First-principles data

As<sub>4</sub>CuZr<sub>2</sub> in P-4m2 was studied in r2SCAN, where its hull distance equals 23 meV/atom, its cohesive energy of the solid equals 4.62 eV per atom, its D(E<sub>F</sub>) equals 0.20 per eV per atom, its Sommerfeld parameter γ from the bare DOS at E<sub>F</sub> equals 3.29 mJ/(mol K²) and its volumetric mass density equals 6.98 g/cm3.

Rh2PdZn9 in P4/mmm was studied in r2SCAN, where its hull distance equals 24 meV/atom, its cohesive energy of the solid equals 2.71 eV per atom, its D(E<sub>F</sub>) equals 0.35 per eV per atom, its Sommerfeld parameter γ from the bare DOS at E<sub>F</sub> equals 9.8 mJ/(mol K²) and its volumetric mass density equals 9.17 g/cm3.

Within r2SCAN, Ni<sub>2</sub>SbSnTi<sub>2</sub> in I-42d is found to have a hull distance of 10 meV/atom, a cohesive energy of the solid of 4.66 eV per atom, a D(E<sub>F</sub>) of 0.59 per eV per atom, a Sommerfeld parameter γ from the bare DOS at E<sub>F</sub> of 8.28 mJ/(mol K²), a volumetric mass density of 7.32 g/cm3 and a formation energy with SOC of -0.583 eV per atom.

Within r²SCAN+rVV10, La8AsP3Se4 in R-3m is found to have a hull distance of 1 meV/atom, a cohesive energy of the solid of 5.77 eV per atom, a D(E<sub>F</sub>) of 0.41 per eV per atom, a Sommerfeld parameter γ from the bare DOS at E<sub>F</sub> of 15.5 mJ/(mol K²) and a volumetric mass density of 5.89 g/cm3.